compound & space group & theory & cell volume V [Å³] & number of formula units Z & volume per atom [Å³] \\
\hline
Au5CuSn6 & P-3m1 & PBE & 276.7 & 1 & 23.06 \\